DFT results

We ran DFT (PBE) on BaSi2 (P6/mmm) and found that its unit cell volume is 76.85 Å³ and its number of formula units Z is 1. We ran TPSS on BeHg3S4 (P-43m) and found that its unit cell volume is 185.6 Å³, its number of atoms in the cell is 8 and its volume per atom is 23.21 Å³. We ran DFT (r2SCAN) on MgHfW3O12 (P2_13) and found that its cell volume (68 atoms) is 1308 Å³. We ran SevenNet-0 (machine-learned potential) on FeCoNi (P3m1) and found that its conventional cell volume (3 atoms) is 31.91 Å³.